First-principles data

Within r²SCAN, tetragonal Sc5Si2As [I4/mcm] is found to have a states at the Fermi level of 0.76 per eV per atom.